Simulation summary

| formula | symmetry | case | expt. | functional | remark | result |
|---|---|---|---|---|---|---|
| Zn₃In | Cmcm | (001) surface plane, 8.4 Å slab | - | hybrid DFT (HSE06) | - | density of states N(E) averaged over approximately EF ± 0.2 eV 0.260 states/eV per atom |
| CdBr₂Cl₃ | P1̄ | (1̄11) surface plane | - | r2SCAN+rVV10 | - | specific surface energy 0.23 J m-2 |
| La₃Al₄Ge₂ | C2/m | - | - | DFT (r2SCAN) | - | density of states at the Fermi energy 0.33 per eV per atom |
| NbON | C2/m | - | - | DFT (r2SCAN) | - | average Bader volume per Nb atom 9.9 Å³; average Bader volume per O atom 15.2 Å³; average Bader volume per N atom 14.9 Å³ |
| KAuI₄ | P2₁/c | - | - | r2SCAN+rVV10 shifted to the HSE06 gap | - | 589 nm refractive index along an indicatrix axis inclined at 6° to a 2.06; refractive index along the b axis at 589 nm 2.68; refractive index (589 nm, nearly ⊥ ab plane) 4.06 |
| SrMoO4 | C2/c | - | SrMoO4 (I41/a): refractive index 1.91 (at 589 nm) | DFT (PBEsol) | doubtful: it relaxed to a cell whose proportions differ from the given one's by over 8% | frequency of the lowest Γ-point optical mode (negative values denote imaginary frequencies) 56.87 1/cm; mean high-frequency relative permittivity 3.865; direction-averaged n(0) 1.966 |
| C9H8MnO8 | P-1 | - | - | r2SCAN+rVV10 | - | average Bader volume per Mn atom 10.2 Å³; average Bader volume per H atom 3.2 Å³; average Bader volume per C atom 8.1 Å³; average Bader volume per O atom 15.8 Å³ |
| CaFeTeO₆ | P3̄1c | - | - | r2SCAN+U | - | convex hull distance ΔE_hull 34 meV atom⁻¹; crystal density 4.65 g/cm3; ΔHf (incl. SOC) -1.812 eV per atom |
| La₅GeBi₄ | I4/m | - | - | r2SCAN+rVV10 | - | bulk elastic modulus 54 GPa |
| beta-Ga2O3 | C2/m | Cl on O's site next to Sn on Ga's site | - | PBE0 | - | complex binding energy ((Cl_O-Sn_Ga)•• from Cl_O• + Sn_Ga•, > 0 is attractive) -0.87 eV |
| SrMgAu2Ge2 | P-3m1 | - | - | DFT (r2SCAN) | - | reflectance dip wavelength 510 nm; reflectance at the local minimum of the reflection spectrum 37 % |
| β-MoSi₂ | P6₂22 | - | - | DFT (r2SCAN) | - | net magnetization 0.00 μ_B/atom |
| KB₃H₈ | P2₁/m | - | - | DFT (r2SCAN) | - | formation energy per atom -0.26 eV per atom |
| Ca₂AgIn₅ | Cmcm | - | - | DFT (r2SCAN) | - | absorption cross section per unit volume of a small sphere in water from 400 to 700 nm 12 μm²/μm³; absorption cross section per unit volume of a small sphere in water from 700 to 1350 nm 3.6 μm²/μm³ |
| Co (0001) coating on Y₂O₃ (110) | - | - | - | r2SCAN+rVV10 | this method failed a lab check: a work of adhesion's change between two substrates | ideal work of separation 1.30 J m-2; adhesion work (no more than twice the surface energy of the metal) 1.30 J m-2; equilibrium contact angle 119 ° |
| BaSrCaFeO₆ | F4̄3m | - | - | r2SCAN+U | - | unscreened free-electron (Drude) plasma energy 1.67 eV; lowest-energy plasmon 0.96 eV; extent of the optically clear region above the plasmon energy 0.00 eV; solar absorptance αs (opaque) 78 %; luminous transmittance T_lum for a 10 nm thin film 77 %; average interband ε₂ between 800 and 2500 nm 1.9 |
| Cu₃CrSe₄ | P4̄3m | temperature: 300 K | - | DFT (r2SCAN) | - | wavenumber below which vibrational modes carry 50% of the heat current 29 1/cm; wavenumber below which vibrational modes carry 90% of the heat current 62 1/cm |
| diopside-type CaMgGe₂O₆ | - | La_Ca defect, in the growth environment that most promotes this defect | - | r2SCAN with HSE06 band edges | - | charge-state +1 formation energy (EF at the VB maximum) -3.10 eV |
| ScHfTaO₆ | P4₂nm | - | - | DFT (r2SCAN) | signs depend on the cell's orientation | EO coefficient r51 -0.79 pm/V; EO coefficient r13 -0.65 pm/V; EO coefficient r33 -0.12 pm/V |
| BaYCuTe₂Se | Cmcm | - | - | r2SCAN+rVV10 | - | volume 28.7 Å³/atom |
| Ge₃₀P₁₀Se₄₂Te₁₈ glass | - | - | - | r2SCAN+rVV10 | a learned potential made the glass; this method failed its lab check; its conductivities tend to be low | vibrational thermal conductivity at 100 K in the Allen–Feldman model 0.135 W/m-K; vibrational thermal conductivity at 150 K in the Allen–Feldman model 0.142 W/m-K; vibrational thermal conductivity at 200 K in the Allen–Feldman model 0.145 W/m-K; vibrational thermal conductivity at 250 K in the Allen–Feldman model 0.147 W/m-K; vibrational thermal conductivity at 400 K in the Allen–Feldman model 0.149 W/m-K; vibrational thermal conductivity at 500 K in the Allen–Feldman model 0.149 W/m-K |
| gurimite (Ba₃V₂O₈) | - | Mo_V defect | - | DD-RSH-CAM | - | (+/0) level relative to the valence band maximum 5.20 eV; (+/0) level's depth below the conduction band minimum 2.02 eV |
| Cmcm ZrSi(010) on Fm-3m Cu(111), fit 4 | - | - | - | r2SCAN+rVV10 | - | ideal work of separation 3.11 J m-2; shortest interatomic distance across the interface 2.24 Å; work function difference (ZrSi minus Cu) -0.358 eV |
| LiVO₂ | C2/m | - | - | r2SCAN+U | - | formation energy per atom -2.48 eV per atom |